ullmannite-type IrBiS by r2SCAN -> arithmetic mean of the Voigt and Reuss shear moduli 81.82 GPa, Young's modulus (Voigt–Reuss–Hill average) 204.9 GPa, elastic stiffness coefficient c11 273.2 GPa, elastic stiffness coefficient c12 69.81 GPa, elastic stiffness coefficient c44 70.71 GPa
Zr₂SeTe₂S in Cm, No. 8 by LAK (remark: doubtful: it includes the strain energy of another functional's geometry) -> heat of formation -1.3 eV atom⁻¹
W4Mo5 in I4/mmm by r2SCAN -> mass density 14.24 g/cc, decomposition energy ΔE_d (compound minus competing phases) 9 meV atom⁻¹, E_coh per atom 6.67 eV atom⁻¹, total DOS at the Fermi energy 0.44 per eV per atom
Li₂TlGaS₄ in I-4, No. 82 by PBEsol (remark: without LO-TO splitting) -> highest-frequency Γ mode without LO–TO splitting 399 cm-1
LuBiO₃ in R3c, No. 161, electron transport by HSE06 with spin–orbit coupling -> thermopower at 600 K for a doping level of 1e+18 cm⁻³ -648 μV/K, thermopower at 600 K for a doping level of 1e+19 cm⁻³ -450 μV/K, thermopower at 600 K for a doping level of 1e+20 cm⁻³ -258 μV/K, thermopower at 600 K for a doping level of 1e+21 cm⁻³ -96 μV/K
Ti₃H₂Se₃ in P-62m, No. 189 by r2SCAN -> magnetization M 0.2 μB per atom
TiGe in Cmcm, No. 63 by r2SCAN -> 3d orbital population per Ti atom (occupied states) 3.0, E_F-referenced center of mass of the occupied Ti 3d partial DOS -2.02 eV, 4s orbital population per Ge atom (occupied states) 1.3, E_F-referenced center of mass of the occupied Ge 4s partial DOS -9.63 eV, 4p orbital population per Ge atom (occupied states) 3.0, E_F-referenced center of mass of the occupied Ge 4p partial DOS -3.87 eV
Fe2NiCuN in P4/mmm by r2SCAN -> calculated bandgap energy 0.0 eV
Mg₆CrVO₈ in P4/mmm, No. 123 by r2SCAN+U -> transport spin polarisation 100 %
3C-elemental silver, silver diffusion via vacancies, path: the easiest by r2SCAN on a learned potential's paths -> migration energy 0.61 eV
CaPd₃Al in Cm, No. 8 by r2SCAN -> reflectivity for light of wavelength 450 nm 50 %, reflectivity for light of wavelength 550 nm 53 %, reflectivity for light of wavelength 633 nm 56 %, reflectivity for light of wavelength 650 nm 57 %
LiUBr₆ in C2, No. 5 by r2SCAN+rVV10 -> heat of formation -1.5 eV atom⁻¹